First-principles data

compound & space group & case & method & remark & result \\
\hline
famatinite Cu$_{3}$SbS$_{4}$ & I$\bar{4}$2m, tetragonal & - & r²SCAN & - & field gradient Vzz (Sb) 0.52 ×10²¹ V/m²; field gradient's asymmetry (Sb) 0.00; quadrupole coupling size (Sb) 6.83 MHz; highest NQR line (Sb) 2.05 MHz; field gradient Vzz (S) 15.8 ×10²¹ V/m²; field gradient's asymmetry (S) 0.06 \\
Cu8AuSe6 & R-3 & - & r²SCAN & - & states at the Fermi level per eV per atom of its element (Cu 3d) 0.24; states at the Fermi level per eV per atom of its element (Au 5d) 0.59; states at the Fermi level per eV per atom of its element (Se 4p) 0.65 \\
CdGeTeO$_{6}$ & P312, trigonal & - & PBEsol & - & shear modulus (Hill average) 56.05 GPa; Young's modulus (Hill average) 147.2 GPa; elastic constant C11 286.1 GPa; elastic constant C12 136.2 GPa; elastic constant C13 72.07 GPa \\
Rb$_{2}$Cu$_{3}$NiF$_{12}$ & C2, monoclinic & - & r2SCAN+U & - & nearest neighbours (Cu–F) 1.87 Å; nearest neighbours (Ni–F) 1.97 Å; nearest neighbours (Rb–F) 2.99 Å \\
Sr$_{2}$ZrTiO$_{6}$ & P4/mmm, tetragonal & - & MACE-MPA-0+D3(BJ) (machine-learned potential) & - & volume 13.3 Å³/atom \\
maricite-type AgMgVO$_{4}$ & - & F$_{\mathrm{O}}$, site 4c at 0.38 0.25 0.71, in equilibrium with the phases into which the crystal would decompose & r2SCAN with HSE06 band edges & further charges may be stable & formation energy with Fermi level at valence band top (charge +1) -0.52 eV; formation energy with Fermi level at valence band top (charge 0) 2.11 eV \\
ZnSiTeO$_{6}$ & P$\bar{3}$1c, trigonal & - & r²SCAN & - & electrons per atom (filled shells, Te 5p) 1.3; band centre from the valence band top (filled shells, Te 5p) -5.44 eV; electrons per atom (filled shells, O 2p) 5.1; band centre from the valence band top (filled shells, O 2p) -2.75 eV \\
cubic HfO2 & Fm-3m & - & r²SCAN & - & electron Frohlich coupling 2.18; electron polaron binding 177 meV; electron polaron mass 1.4 m_e; hole Frohlich coupling 2.38; hole polaron binding 193 meV; hole polaron mass 1.6 m_e \\
Ir$_{2}$P(110) deposited on cubic ZnS(110) & - & - & r2SCAN+rVV10 & this method failed a lab check: work of separation & work of separation 1.63 J/m² \\
Sc$_{2}$CuAl$_{3}$ & P6$_{3}$/mmc, hexagonal & - & r²SCAN & - & nearest neighbours (Cu–Al) 2.59 Å; nearest neighbours (Sc–Al) 3.04 Å \\
MgSi & Pnma, orthorhombic & - & r²SCAN & - & elastic constant (C44) 32.4 GPa; elastic constant (C55) 31.9 GPa; elastic constant (C66) 28.3 GPa \\
(20$\bar{3}$) tin(II) oxalate surface & C2/c, monoclinic & top layer O, then C & r2SCAN+rVV10 & - & tensile surface stress averaged over directions 0.4 N/m \\
NiIn$_{2}$SnO$_{6}$ & R3, rhombohedral & - & r²SCAN & - & electron effective mass 0.23 m_e \\
(110) RuSn$_{2}$ surface & I4/mcm, tetragonal & top layer 2 Sn, then Sn & r²SCAN & - & work function 4.47 eV \\
MoRhP & Pnma, orthorhombic & - & r²SCAN & - & nearest neighbours (Rh–P) 2.28 Å; nearest neighbours (Mo–P) 2.33 Å \\
Fe$_{2}$VO$_{5}$ & C2/c, monoclinic & - & r2SCAN+U & - & volume 10.3 Å³/atom \\